Calculated properties

| crystal | space group | functional | energy above the ground-state hull [meV/atom] | energy of cohesion [eV/atom] | density of states at the Fermi level [per eV per atom] | bare Sommerfeld coefficient [mJ/(mol K²)] | density [g/cm^3] | formation energy with SOC [eV/atom] |
|---|---|---|---|---|---|---|---|---|
| Mg2FePt9 | P4/mmm | r2SCAN | 1 | 5.46 | 0.81 | 22.9 | 17.18 | -0.496 |